r2SCAN meta-GGA run on tetragonal Sr2Pd3PtSn4 (P-4m2) finished: states at Fermi level with spin-orbit coupling = 0.45 per eV per atom
r2SCAN meta-GGA run on trigonal Au7In3 (P-3c1) finished: states at Fermi level with spin-orbit coupling = 0.24 per eV per atom
r2SCAN meta-GGA run on tetragonal NiIr2Ga3 (P4/mmm) finished: states at Fermi level with spin-orbit coupling = 0.33 per eV per atom
r2SCAN meta-GGA run on Au2Sb (Cmcm) finished: states at Fermi level with spin-orbit coupling = 0.40 per eV per atom
r2SCAN meta-GGA run on monoclinic Pt4BiP (C2/m) finished: states at Fermi level with spin-orbit coupling = 0.39 per eV per atom
r2SCAN+rVV10 run on tetragonal SnTe3 (P4/mmm) finished: states at Fermi level with spin-orbit coupling = 0.46 per eV per atom
r2SCAN meta-GGA run on hexagonal ZrAgSn (P63mc) finished: states at Fermi level with spin-orbit coupling = 0.34 per eV per atom
r2SCAN meta-GGA run on V6SiSb (Pm-3) finished: states at Fermi level with spin-orbit coupling = 1.06 per eV per atom
r2SCAN meta-GGA run on orthorhombic Hf3Rh4Ge2Si2 (Immm) finished: states at Fermi level with spin-orbit coupling = 0.43 per eV per atom
r2SCAN meta-GGA run on Pd3Pt12Ga (P4/mmm) finished: states at Fermi level with spin-orbit coupling = 1.38 per eV per atom
r2SCAN+rVV10 run on CuTa4S8 (P-1) finished: states at Fermi level with spin-orbit coupling = 0.40 per eV per atom, cohesive energy with spin-orbit coupling = 5.78 eV/atom
r2SCAN meta-GGA run on tetragonal La2Pd3PtSb4 (P-4m2) finished: states at Fermi level with spin-orbit coupling = 0.36 per eV per atom
r2SCAN meta-GGA run on ZrIrPtZn (I-4m2) finished: states at Fermi level with spin-orbit coupling = 0.30 per eV per atom, cohesive energy with spin-orbit coupling = 5.49 eV/atom
r2SCAN meta-GGA run on hexagonal CaIr3Ge2 (P6/mmm) finished: states at Fermi level with spin-orbit coupling = 0.40 per eV per atom
r2SCAN meta-GGA run on trigonal Mg3RhPt2 (P-3m1) finished: states at Fermi level with spin-orbit coupling = 0.19 per eV per atom, cohesive energy with spin-orbit coupling = 4.22 eV/atom
r2SCAN meta-GGA run on tetragonal WIr5Ga4 (P4/mmm) finished: states at Fermi level with spin-orbit coupling = 0.34 per eV per atom
r2SCAN meta-GGA run on orthorhombic V3WIr4 (Cmmm) finished: states at Fermi level with spin-orbit coupling = 0.75 per eV per atom, cohesive energy with spin-orbit coupling = 6.37 eV/atom
r2SCAN meta-GGA run on orthorhombic NbPt2Cu (Pmmn) finished: states at Fermi level with spin-orbit coupling = 0.40 per eV per atom, cohesive energy with spin-orbit coupling = 5.73 eV/atom
r2SCAN meta-GGA run on triclinic Ag4Au3In2 (P-1) finished: states at Fermi level with spin-orbit coupling = 0.27 per eV per atom
r2SCAN meta-GGA run on Mg2IrAl3 (R-3m) finished: states at Fermi level with spin-orbit coupling = 0.32 per eV per atom, cohesive energy with spin-orbit coupling = 3.86 eV/atom
r2SCAN meta-GGA run on LiSrSnN (I4mm) finished: states at Fermi level with spin-orbit coupling = 0.21 per eV per atom
r2SCAN meta-GGA run on tetragonal Sc2TaPt9 (P4/mmm) finished: states at Fermi level with spin-orbit coupling = 0.33 per eV per atom, cohesive energy with spin-orbit coupling = 6.15 eV/atom
r2SCAN meta-GGA run on rhombohedral Fr2CaZn3F12 (R-3m) finished: states at Fermi level with spin-orbit coupling = 0.28 per eV per atom
r2SCAN+rVV10 run on monoclinic Cs2TlBi2 (C2/c) finished: states at Fermi level with spin-orbit coupling = 0.23 per eV per atom
r2SCAN+U run on double perovskite Ca2MnReO6 (P21/c) finished: states at Fermi level with spin-orbit coupling = 0.06 per eV per atom
r2SCAN meta-GGA run on monoclinic NiRuSb4 (P2/m) finished: states at Fermi level with spin-orbit coupling = 0.21 per eV per atom
r2SCAN meta-GGA run on Sr2RhPt3As4 (P-4m2) finished: states at Fermi level with spin-orbit coupling = 0.55 per eV per atom
r2SCAN+rVV10 run on Ca2ZnBi2 (Ibam) finished: states at Fermi level with spin-orbit coupling = 0.10 per eV per atom
r2SCAN meta-GGA run on NbIr5 (Cmmm) finished: states at Fermi level with spin-orbit coupling = 0.55 per eV per atom, cohesive energy with spin-orbit coupling = 6.80 eV/atom
r2SCAN meta-GGA run on rhombohedral Au2GaBi (R-3m) finished: states at Fermi level with spin-orbit coupling = 0.39 per eV per atom
r2SCAN+rVV10 run on rhombohedral AcCr4Se8 (R-3m) finished: states at Fermi level with spin-orbit coupling = 0.29 per eV per atom
r2SCAN meta-GGA run on TaNb (Pm-3m) finished: states at Fermi level with spin-orbit coupling = 1.35 per eV per atom, cohesive energy with spin-orbit coupling = 6.93 eV/atom